Calculated properties

We ran Boltzmann equation in r²SCAN+rVV10 on Mg3W3Si4O10S6F2 (Cm, no. 8) (temperature: 300) and found that its mean phonon thermal conductivity κph at 300 K calculated using r2SCAN with van der Waals corrections is 47.0 W/(m·K), its r2SCAN BTE mode-averaged phonon linewidth normalized by frequency at 300 K is 0.64 % and its coherence fraction κC/(κP + κC) at 300 K from r2SCAN BTE calculations is 1.31 %. When the cadmium indium tin phosphide CdIn3SnP5 (C2221, no. 20) (temperature: 300) is calculated with Boltzmann equation in r²SCAN+rVV10, the mean phonon thermal conductivity κph at 300 K calculated using r2SCAN with van der Waals corrections is 24.3 W/(m·K), the r2SCAN BTE phonon thermal conductivity κph in the direction of poorest heat conduction at 300 K is 21.05 W/(m·K), the ratio of largest to smallest principal lattice thermal conductivity at 300 K from the phonon Boltzmann equation at the r²SCAN level is 1.24 and the r2SCAN BTE mode-averaged phonon linewidth normalized by frequency at 300 K is 0.34 %. In experiments on CdSe (P63mc), the thermal conductivity is 0.063 W/(cm K) (300 K). When sphalerite-type cadmium selenide (temperature: 300) is calculated with Boltzmann equation in r²SCAN+rVV10, the mean phonon thermal conductivity κph at 300 K calculated using r2SCAN with van der Waals corrections is 7.08 W/(m·K), the r2SCAN BTE phonon thermal conductivity κph in the direction of poorest heat conduction at 300 K is 7.08 W/(m·K), the ratio of largest to smallest principal lattice thermal conductivity at 300 K from the phonon Boltzmann equation at the r²SCAN level is 1.00, the r2SCAN BTE mode-averaged phonon linewidth normalized by frequency at 300 K is 2.58 % and the coherence fraction κC/(κP + κC) at 300 K from r2SCAN BTE calculations is 1.73 %.